formula & symmetry & functional & E above hull [meV atom⁻¹] & theoretical density [g/cc] & ΔEf with SOC [eV/atom] \\
\hline
triclinic RbHg2FeF8 & P-1, #2 & r2SCAN+U & 72 & 5.90 & -2.153 \\